| Crystal | Space group | Functional | Unit cell volume (16 atoms) [Å³] |
|---|---|---|---|
| monoclinic LuCuSSe | C2/m | DFT-r2SCAN | 337.6 |